Q: What does DFT (r2SCAN) give for monoclinic Bi1 Cs2 O4 Sb1 (C2)?
A: The Cs-site bond length averaged over the 6 nearest neighbours is 3.179 Å.